First-principles data

[r²SCAN+U] monoclinic Ca2TiWO6 (No. 14): elastic stiffness constant C11 = 272 GPa, elastic stiffness constant C12 = 172 GPa, elastic stiffness constant C13 = 104 GPa, elastic stiffness constant C22 = 298 GPa, elastic stiffness constant C23 = 102 GPa, elastic stiffness constant C33 = 355 GPa
[r²SCAN] monoclinic Mg4Co2In5 (No. 10): elastic stiffness constant C46 = 2.1 GPa
[r²SCAN] tetragonal BaNb4O6 (No. 123): elastic stiffness constant C11 = 456 GPa, elastic stiffness constant C12 = 99.1 GPa, elastic stiffness constant C13 = 108 GPa, elastic stiffness constant C33 = 311 GPa, elastic stiffness constant C44 = 98.8 GPa, elastic stiffness constant C66 = 119 GPa
[r²SCAN] orthorhombic caustic soda (No. 57): elastic stiffness constant C44 = 29.3 GPa, elastic stiffness constant C55 = 29.3 GPa, elastic stiffness constant C66 = 36.2 GPa
[r²SCAN] monoclinic SrPdGe (No. 14): elastic stiffness constant C44 = 28.6 GPa, elastic stiffness constant C55 = 30.8 GPa, elastic stiffness constant C66 = 22.3 GPa, elastic stiffness constant C15 = -7.4 GPa, elastic stiffness constant C25 = 3.6 GPa, elastic stiffness constant C35 = -10.5 GPa
[r²SCAN] triclinic Co2Pd2Pt5 (No. 2): elastic stiffness constant C44 = 67.3 GPa, elastic stiffness constant C55 = 80.4 GPa, elastic stiffness constant C66 = 78.8 GPa, elastic stiffness constant C14 = 0.5 GPa, elastic stiffness constant C15 = -21.8 GPa, elastic stiffness constant C16 = -2.7 GPa
[r²SCAN] monoclinic LiPb2B5O10 (No. 11): elastic stiffness constant C11 = 180 GPa, elastic stiffness constant C12 = 34.0 GPa, elastic stiffness constant C13 = 31.1 GPa, elastic stiffness constant C22 = 80.3 GPa, elastic stiffness constant C23 = 29.3 GPa, elastic stiffness constant C33 = 106 GPa
[r²SCAN] hexagonal CaCu2Al3 (No. 191): elastic stiffness constant C11 = 166 GPa, elastic stiffness constant C12 = 41.2 GPa, elastic stiffness constant C13 = 46.6 GPa, elastic stiffness constant C33 = 206 GPa, elastic stiffness constant C44 = 73.1 GPa
[r²SCAN+rVV10] monoclinic Sr8PdCu2 (No. 12): elastic stiffness constant C44 = 0.2 GPa, elastic stiffness constant C55 = 6.1 GPa, elastic stiffness constant C66 = 5.6 GPa, elastic stiffness constant C15 = -5.7 GPa, elastic stiffness constant C25 = 0.9 GPa, elastic stiffness constant C35 = 3.1 GPa
[r²SCAN] tetragonal dibarium titanate (No. 139): elastic stiffness constant C11 = 211 GPa, elastic stiffness constant C12 = 78.2 GPa, elastic stiffness constant C13 = 68.4 GPa, elastic stiffness constant C33 = 177 GPa, elastic stiffness constant C44 = 41.9 GPa, elastic stiffness constant C66 = 90.0 GPa
[r²SCAN+U] rhombohedral Bi2CoTiO6 (No. 146): elastic stiffness constant C11 = 207 GPa, elastic stiffness constant C12 = 126 GPa, elastic stiffness constant C13 = 46.3 GPa, elastic stiffness constant C33 = 133 GPa, elastic stiffness constant C44 = 36.1 GPa, elastic stiffness constant C14 = 22.1 GPa
[r²SCAN] Ti3SnO (Cmcm): elastic stiffness constant C44 = 43.6 GPa, elastic stiffness constant C55 = 69.1 GPa, elastic stiffness constant C66 = 95.5 GPa
[r²SCAN] Ca2B8O13(OH)2 (P-1): elastic stiffness constant C45 = -4.2 GPa, elastic stiffness constant C46 = 2.6 GPa, elastic stiffness constant C56 = 19.8 GPa
[r²SCAN] monoclinic Rh4Sn3Te (No. 6): elastic stiffness constant C46 = -0.1 GPa
[r²SCAN] fluornatrocoulsellite (Na3CaMg3AlF14): elastic stiffness constant C11 = 140 GPa, elastic stiffness constant C12 = 48.4 GPa, elastic stiffness constant C13 = 44.2 GPa, elastic stiffness constant C33 = 152 GPa, elastic stiffness constant C44 = 46.6 GPa, elastic stiffness constant C14 = 1.3 GPa
[r²SCAN+rVV10] PtTeSe (P3m1): elastic stiffness constant C11 = 174 GPa, elastic stiffness constant C12 = 58.2 GPa, elastic stiffness constant C13 = 36.4 GPa, elastic stiffness constant C33 = 46.1 GPa, elastic stiffness constant C44 = 33.2 GPa, elastic stiffness constant C14 = -20.4 GPa
[r²SCAN] orthorhombic NbPdAu (No. 62): elastic stiffness constant C44 = 118 GPa, elastic stiffness constant C55 = 54.4 GPa, elastic stiffness constant C66 = 110 GPa
[r²SCAN] hexagonal Mg3NiPd2In3 (No. 189): elastic stiffness constant C11 = 140 GPa, elastic stiffness constant C12 = 79.4 GPa, elastic stiffness constant C13 = 69.7 GPa, elastic stiffness constant C33 = 92.0 GPa, elastic stiffness constant C44 = 46.0 GPa
[r²SCAN+rVV10] monoclinic PdPtS4 (No. 12): elastic stiffness constant C11 = 35.7 GPa, elastic stiffness constant C12 = 17.0 GPa, elastic stiffness constant C13 = 21.1 GPa, elastic stiffness constant C22 = 161 GPa, elastic stiffness constant C23 = 52.1 GPa, elastic stiffness constant C33 = 149 GPa
[r²SCAN] tetragonal Sc2TiPd9 (No. 123): elastic stiffness constant C11 = 230 GPa, elastic stiffness constant C12 = 146 GPa, elastic stiffness constant C13 = 137 GPa, elastic stiffness constant C33 = 234 GPa, elastic stiffness constant C44 = 98.1 GPa, elastic stiffness constant C66 = 100 GPa
[r²SCAN] Cu3Au2Zn2 (C2/m): elastic stiffness constant C44 = 14.2 GPa, elastic stiffness constant C55 = 47.9 GPa, elastic stiffness constant C66 = 29.1 GPa, elastic stiffness constant C15 = -4.5 GPa, elastic stiffness constant C25 = 1.4 GPa, elastic stiffness constant C35 = 0.9 GPa
[r²SCAN+rVV10] Sn3AsSe6 (P21/m): elastic stiffness constant C46 = 4.9 GPa
[r²SCAN] tetragonal NbRhPdPt (No. 119): elastic stiffness constant C11 = 327 GPa, elastic stiffness constant C12 = 216 GPa, elastic stiffness constant C13 = 203 GPa, elastic stiffness constant C33 = 366 GPa, elastic stiffness constant C44 = 136 GPa, elastic stiffness constant C66 = 156 GPa
[r²SCAN] Sc2Zr2BiSb (I4mm): elastic stiffness constant C11 = 111 GPa, elastic stiffness constant C12 = 69.2 GPa, elastic stiffness constant C13 = 55.1 GPa, elastic stiffness constant C33 = 168 GPa, elastic stiffness constant C44 = 39.2 GPa, elastic stiffness constant C66 = 52.8 GPa